DFT results

crystal	symmetry	theory	remark	energy liberated by reaction with solid Al [eV per Al atom]
Ta₂SiC	P6₃/mmc, No. 194	r2SCAN meta-GGA	the crystal is unstable	0.74